DFT results

Within PBEsol+SOC, TiFeNi2 (space group I4/mmm, #139) (remark: another spin order may be lower) is found to have a net moment of 2.27 μB/formula unit.
orthorhombic CaGe2O5 was studied in r2SCAN, where its net moment equals 0.00 μB/formula unit.